When ordered CaMg₀.₅Zn₀.₅Bi₂ in I-4m2 is calculated with r²SCAN+rVV10, the bulk modulus is 40 GPa.

When silver subfluoride (Ag₂F) in P-3m1 is calculated with r2SCAN, the bulk modulus is 96 GPa.